DFT results

Rh2CdIn3 (#69) by GGA-PBEsol => V/N 21 Å³ per atom
LiCrCl4 (#74) by r2SCAN+U => average frequency weighted by the Li partial VDOS 262 1/cm, average frequency weighted by the Cr partial VDOS 243 1/cm, average frequency weighted by the Cl partial VDOS 191 1/cm